Task: estimate the r2SCAN result for RhNbAs in Pnma.
Answer: εd of occupied Rh states -3.45 eV